Task: estimate the r2SCAN meta-GGA result for CuZnAl4 intermetallic (space group I41/amd, no. 141).
Answer: absorption cross section per particle volume (C_abs/V) for a small sphere immersed in water, 400 to 700 nm 4.9 μm²/μm³ and absorption cross section per particle volume (C_abs/V) for a small sphere immersed in water, 700 to 1350 nm 8.4 μm²/μm³

Task: estimate the r2SCAN meta-GGA result for lanthanum aluminum titanium telluride (La3AlTiTe7) (space group P63, no. 173) (remark: the magnetic order is undecided).
Answer: net magnetization 0.2 Bohr magnetons per atom

Task: estimate the r2SCAN+rVV10 result for barium aluminum sulfide (BaAl2S4) (space group Cccm, no. 66).
Answer: shear modulus 22.0 GPa, Young's modulus E 55.5 GPa, transverse contraction ratio 0.26, crystallographic density D_x 3.00 g/cm3, bulk modulus B 37.5 GPa and universal anisotropy index A^U 0.58

Task: estimate the HISS result for BaCaPd intermetallic (space group P21/m, no. 11).
Answer: lowest Γ-point phonon frequency excluding acoustic modes (imaginary reported as negative) 57.15 1/cm